Simulation summary

1. HoAsO4 (I4_1/amd, tetragonal), positive charge carriers (holes): HSE Seebeck coefficient at 600 K (doping 1e+18 per cm³) 838 μV/K, Seebeck coefficient at 600 K (doping 1e+19 per cm³) 640 μV/K, Seebeck coefficient at 600 K (doping 1e+20 per cm³) 442 μV/K, Seebeck coefficient at 600 K (doping 1e+21 per cm³) 247 μV/K
2. Bi3O4F (P2/c), electrons: HSE06+SOC Seebeck coefficient at 600 K (doping 1e+18 per cm³) -536 μV/K, Seebeck coefficient at 600 K (doping 1e+19 per cm³) -341 μV/K, Seebeck coefficient at 600 K (doping 1e+20 per cm³) -170 μV/K, Seebeck coefficient at 600 K (doping 1e+21 per cm³) -83 μV/K
3. AgGaGeSe4 (I-4, tetragonal), positive charge carriers (holes): HSE06+SOC Seebeck coefficient at 600 K (doping 1e+18 per cm³) 757 μV/K, Seebeck coefficient at 600 K (doping 1e+19 per cm³) 559 μV/K, Seebeck coefficient at 600 K (doping 1e+20 per cm³) 363 μV/K, Seebeck coefficient at 600 K (doping 1e+21 per cm³) 176 μV/K
4. HoB2C2 (P4/mbm, tetragonal), electrons as charge carriers: r2SCAN+SOC (remark: The undoped crystal's own electrons and holes change the coefficient by 10 μV/K or more up to 10²⁰ per cm³ at 300 K, up to 10²¹ at 600 K and up to 10²¹ at 900 K, and the second set's often at heavier doping and lower temperature too. Those values hang on the overlap, and on giving electrons and holes the same relaxation time. r2SCAN can close a real gap. In the DFT code and without spin-orbit coupling, HSE06 gives these bands no gap) Seebeck coefficient at 600 K (doping 1e+18 per cm³) -10 μV/K, Seebeck coefficient at 600 K (doping 1e+19 per cm³) -10 μV/K, Seebeck coefficient at 600 K (doping 1e+20 per cm³) -10 μV/K, Seebeck coefficient at 600 K (doping 1e+21 per cm³) -8 μV/K
5. CaGeO3 perovskite (Pnma), electrons: r2SCAN+SOC Seebeck coefficient at 600 K (doping 1e+18 per cm³) -496 μV/K, Seebeck coefficient at 600 K (doping 1e+19 per cm³) -300 μV/K, Seebeck coefficient at 600 K (doping 1e+20 per cm³) -126 μV/K
6. Ca2Bi2O2S3 (C2/m), holes: HSE06+SOC Seebeck coefficient at 600 K (doping 1e+18 per cm³) 579 μV/K, Seebeck coefficient at 600 K (doping 1e+19 per cm³) 382 μV/K, Seebeck coefficient at 600 K (doping 1e+20 per cm³) 195 μV/K, Seebeck coefficient at 600 K (doping 1e+21 per cm³) 78 μV/K
7. cotunnite HfO2 (Pnma, orthorhombic), positive charge carriers (holes): HSE06+SOC Seebeck coefficient at 600 K (doping 1e+18 per cm³) 760 μV/K, Seebeck coefficient at 600 K (doping 1e+19 per cm³) 563 μV/K, Seebeck coefficient at 600 K (doping 1e+20 per cm³) 369 μV/K, Seebeck coefficient at 600 K (doping 1e+21 per cm³) 196 μV/K
8. CuZn2InSe4 (I-42m), holes: r2SCAN+SOC (remark: The undoped crystal's own electrons and holes change the coefficient by 10 μV/K or more up to 10¹⁸ per cm³ at 600 K and up to 10¹⁹ at 900 K, and the second set's often at heavier doping and lower temperature too. Those values, of which some even have their sign reversed, hang on the gap, and on giving electrons and holes the same relaxation time. r2SCAN usually makes a gap too narrow. HSE06 gives these bands a gap of 1.37 eV) Seebeck coefficient at 600 K (doping 1e+18 per cm³) 663 μV/K, Seebeck coefficient at 600 K (doping 1e+19 per cm³) 478 μV/K, Seebeck coefficient at 600 K (doping 1e+20 per cm³) 288 μV/K, Seebeck coefficient at 600 K (doping 1e+21 per cm³) 133 μV/K
9. luzonite-type In0.25Ga0.75P, positive charge carriers (holes): r2SCAN+SOC Seebeck coefficient at 600 K (doping 1e+18 per cm³) 631 μV/K, Seebeck coefficient at 600 K (doping 1e+19 per cm³) 434 μV/K, Seebeck coefficient at 600 K (doping 1e+20 per cm³) 244 μV/K, Seebeck coefficient at 600 K (doping 1e+21 per cm³) 88 μV/K
10. NaAlSiO4 (P213), holes: r2SCAN+SOC (remark: The holes are so heavy that they may hop rather than move in bands, which the calculation assumes) Seebeck coefficient at 600 K (doping 1e+18 per cm³) 871 μV/K, Seebeck coefficient at 600 K (doping 1e+19 per cm³) 672 μV/K, Seebeck coefficient at 600 K (doping 1e+20 per cm³) 474 μV/K, Seebeck coefficient at 600 K (doping 1e+21 per cm³) 274 μV/K
11. ordered Cs0.5Li0.5F (C2/c, monoclinic), electrons as charge carriers: HSE06+SOC Seebeck coefficient at 600 K (doping 1e+18 per cm³) -493 μV/K, Seebeck coefficient at 600 K (doping 1e+19 per cm³) -298 μV/K, Seebeck coefficient at 600 K (doping 1e+20 per cm³) -125 μV/K
12. Bi2ZnZrO6 (R3, rhombohedral), electrons as charge carriers: r2SCAN+SOC Seebeck coefficient at 600 K (doping 1e+18 per cm³) -652 μV/K, Seebeck coefficient at 600 K (doping 1e+19 per cm³) -454 μV/K, Seebeck coefficient at 600 K (doping 1e+20 per cm³) -260 μV/K, Seebeck coefficient at 600 K (doping 1e+21 per cm³) -95 μV/K
13. ordered In0.25Al0.75Sb (P-43m, cubic), electrons as charge carriers: HSE06+SOC Seebeck coefficient at 600 K (doping 1e+18 per cm³) -494 μV/K, Seebeck coefficient at 600 K (doping 1e+19 per cm³) -304 μV/K, Seebeck coefficient at 600 K (doping 1e+20 per cm³) -168 μV/K, Seebeck coefficient at 600 K (doping 1e+21 per cm³) -99 μV/K
14. Cu2TeSe3 (Cc), holes: r2SCAN+SOC (remark: The undoped crystal's own electrons and holes change the coefficient by 10 μV/K or more up to 10¹⁹ per cm³ at 600 K and up to 10²⁰ at 900 K, and the second set's often at heavier doping and lower temperature too. Those values hang on the gap, and on giving electrons and holes the same relaxation time. r2SCAN usually makes a gap too narrow. HSE06 gives these bands a gap of 0.97 eV) Seebeck coefficient at 600 K (doping 1e+18 per cm³) 77 μV/K, Seebeck coefficient at 600 K (doping 1e+19 per cm³) 455 μV/K, Seebeck coefficient at 600 K (doping 1e+20 per cm³) 312 μV/K, Seebeck coefficient at 600 K (doping 1e+21 per cm³) 141 μV/K
15. CaSn(PO4)2 (C2/m), electrons: HSE06+SOC Seebeck coefficient at 600 K (doping 1e+18 per cm³) -535 μV/K, Seebeck coefficient at 600 K (doping 1e+19 per cm³) -338 μV/K, Seebeck coefficient at 600 K (doping 1e+20 per cm³) -158 μV/K, Seebeck coefficient at 600 K (doping 1e+21 per cm³) -57 μV/K
16. KPt2S3 (R-3m, rhombohedral), electrons as charge carriers: HSE06+SOC Seebeck coefficient at 600 K (doping 1e+18 per cm³) -612 μV/K, Seebeck coefficient at 600 K (doping 1e+19 per cm³) -415 μV/K, Seebeck coefficient at 600 K (doping 1e+20 per cm³) -224 μV/K, Seebeck coefficient at 600 K (doping 1e+21 per cm³) -72 μV/K
17. Sr2GaGeN (P2_1/m, monoclinic), electrons as charge carriers: HSE06+SOC Seebeck coefficient at 600 K (doping 1e+18 per cm³) -224 μV/K, Seebeck coefficient at 600 K (doping 1e+19 per cm³) -408 μV/K, Seebeck coefficient at 600 K (doping 1e+20 per cm³) -222 μV/K, Seebeck coefficient at 600 K (doping 1e+21 per cm³) -70 μV/K
18. ZnBeTe2 (I-42d, tetragonal), positive charge carriers (holes): HSE06+SOC Seebeck coefficient at 600 K (doping 1e+18 per cm³) 540 μV/K, Seebeck coefficient at 600 K (doping 1e+19 per cm³) 344 μV/K, Seebeck coefficient at 600 K (doping 1e+20 per cm³) 163 μV/K, Seebeck coefficient at 600 K (doping 1e+21 per cm³) 56 μV/K
19. Ba3Lu4O9 (R3, rhombohedral), positive charge carriers (holes): r2SCAN+SOC (remark: The holes are so heavy that they may hop rather than move in bands, which the calculation assumes) Seebeck coefficient at 600 K (doping 1e+18 per cm³) 799 μV/K, Seebeck coefficient at 600 K (doping 1e+19 per cm³) 600 μV/K, Seebeck coefficient at 600 K (doping 1e+20 per cm³) 402 μV/K, Seebeck coefficient at 600 K (doping 1e+21 per cm³) 207 μV/K
20. CdGa4Sb4Se (R3m, rhombohedral), positive charge carriers (holes): r2SCAN+SOC (remark: The undoped crystal's own electrons and holes change the coefficient by 10 μV/K or more up to 10¹⁸ per cm³ at 600 K and up to 10¹⁹ at 900 K, and the second set's often at heavier doping and lower temperature too. Those values, of which some even have their sign reversed, hang on the gap, and on giving electrons and holes the same relaxation time. r2SCAN usually makes a gap too narrow. HSE06 gives these bands a gap of 0.60 eV) Seebeck coefficient at 600 K (doping 1e+18 per cm³) 258 μV/K, Seebeck coefficient at 600 K (doping 1e+19 per cm³) 213 μV/K, Seebeck coefficient at 600 K (doping 1e+20 per cm³) 96 μV/K
21. Pb2ZrTiO6 (R3m, rhombohedral), positive charge carriers (holes): HSE06+SOC Seebeck coefficient at 600 K (doping 1e+18 per cm³) 645 μV/K, Seebeck coefficient at 600 K (doping 1e+19 per cm³) 447 μV/K, Seebeck coefficient at 600 K (doping 1e+20 per cm³) 253 μV/K, Seebeck coefficient at 600 K (doping 1e+21 per cm³) 89 μV/K
22. HgCdSe2 (Pmn21), electrons: HSE06+SOC Seebeck coefficient at 600 K (doping 1e+18 per cm³) -238 μV/K, Seebeck coefficient at 600 K (doping 1e+19 per cm³) -94 μV/K
23. BaAl2Si3O4N4 (Cmc2_1, orthorhombic), electrons as charge carriers: HSE06+SOC Seebeck coefficient at 600 K (doping 1e+18 per cm³) -510 μV/K, Seebeck coefficient at 600 K (doping 1e+19 per cm³) -314 μV/K, Seebeck coefficient at 600 K (doping 1e+20 per cm³) -137 μV/K
24. LaSnF7 (P2_1/c, monoclinic), electrons as charge carriers: r2SCAN+SOC Seebeck coefficient at 600 K (doping 1e+18 per cm³) -573 μV/K, Seebeck coefficient at 600 K (doping 1e+19 per cm³) -375 μV/K, Seebeck coefficient at 600 K (doping 1e+20 per cm³) -186 μV/K